First-principles data

We ran GGA-PBEsol on Ni<sub>4</sub>Pd<sub>3</sub>Co [I4/mmm, tetragonal] and found that its net magnetic moment μ is 0.7 μB per atom.